Simulation summary

DFT-r2SCAN gives Zn2Ga2Bi (I4/mmm) a cell volume (10 atoms) of 195.2 Å³.

DFT-r2SCAN predicts that MgVH4 (P4/mmm) has a cell volume of 43.62 Å³ and a number of atoms in the cell of 6.

DFT-PBEsol predicts that CaBi$_{2}$HfO$_{6}$ (No. 187) has a cell volume (Z = 1) of 154.5 Å³ and a volume per atom of 15.45 Å³.

PET-OMat-S (machine-learned potential) gives SrHfCuAs2 (I-4m2) a cell volume of 225.8 Å³, a number of formula units Z of 2 and a volume per atom of 22.58 Å³.

DFT-r2SCAN gives Ca3Rh (P63/m) a cell volume of 240.5 Å³ and a number of atoms in the cell of 8.

PET-OMat-S (machine-learned potential) predicts that TiVO$_{4}$ (No. 65) has a cell volume (12 atoms) of 126.1 Å³.

DFT-PBEsol gives triiron silicide (No. 223) a cell volume (Z = 2) of 88.10 Å³.

r2SCAN-L gives Cu$_{7}$In (No. 225) a cell volume (32 atoms) of 415.1 Å³ and a volume per atom of 12.97 Å³.

rev-vdW-DF2 predicts that HfSnTe4 (P-3m1) has a cell volume (Z = 2) of 375.9 Å³.

EAM (force field) predicts that NiAl$_{4}$ (No. 166) has a cell volume (hexagonal axes, 15 atoms) of 234.3 Å³.

DFT-HSE06 predicts that Ge$_{2}$PtS$_{2}$Te (No. 156) has a cell volume of 118.9 Å³ and a number of atoms in the cell of 6.

DFT-PBEsol predicts that silver aluminum sulfide (No. 6) has a cell volume (16 atoms) of 305.1 Å³.

PW91 gives Ba$_{2}$Sb (No. 139) a cell volume of 516.1 Å³ and a number of formula units Z of 4.

DFT-r2SCAN gives HfTa3Si2C6 (P3m1) a cell volume (12 atoms) of 158.1 Å³.

DFT-r2SCAN gives Cs$_{4}$CoO$_{2}$Te (No. 141) a cell volume (Z = 4) of 1405 Å³.

r2SCAN+U gives CaNiO$_{3}$ (No. 148) a cell volume (hexagonal axes, 30 atoms) of 335.1 Å³.